First-principles data

| Crystal | Symmetry | Theory | Remark | B0 [GPa] | observed |
|---|---|---|---|---|---|
| CdMn12Al7Si11O44(AsO4) | P1 | r2SCAN+U | - | 169 | - |
| Nb8Al | I4/mmm | r²SCAN | - | 169 | - |
| Zr8Al | I4/mmm | r²SCAN | - | 94 | - |
| EuSn | Cmcm | r²SCAN | - | 40 | - |
| VW5Ir6 | Immm | r²SCAN | - | 349 | - |
| LaInBiSb | P2_1/m | r2SCAN+rVV10 | - | 55 | - |
| La2Au3Zn4Sn | P-4m2 | r²SCAN | - | 90 | - |
| CaMgCu2Si2 | P-3m1 | r²SCAN | - | 81 | - |
| Ta3WNi4B4 | Pmm2 | r²SCAN | - | 283 | - |
| paraelectric LiNbO3 | R-3c | r²SCAN | - | 159 | LiNbO3 (trigonal, R3c): bulk modulus 117.38 GPa (single crystal, 298 K, Hill average of single-crystal constants, adiabatic, ultrasonic pulse) |
| ZrPt2Cu | I4/mmm | PET-OMAD-S (machine-learned potential) | - | 195 | - |
| BeAl2SiN4 | Pc | r²SCAN | - | 221 | - |
| PrAgAsP | P21/m | r2SCAN+rVV10 | - | 81 | - |
| Ba2AgGa7 | P-4m2 | r²SCAN | - | 54 | - |
| VAu | P4/mmm | optPBE-vdW | not the ground state; doubtful | 171 | - |
| Ti2S2SeTe | P3m1 | BEEF-vdW | - | 19 | - |
| HfPd5Sb | P4/mmm | r²SCAN | - | 155 | - |
| Hf2Te | C2/m | r2SCAN+rVV10 | - | 89 | - |
| Ag | Fm-3m | r²SCAN | - | 103 | bulk modulus 103.6 GPa |
| La3Mg2Al7 | R-3m | r²SCAN | - | 67 | - |
| SiGe | P-6m2 | optB88-vdW | - | 71 | - |
| CdZnSi2As4 | I-4 | r2SCAN+rVV10 | - | 75 | - |
| Y5ON4 | Immm | r²SCAN | - | 168 | - |
| Sc2AsPS8 | P1 | rVV10 | - | 25 | - |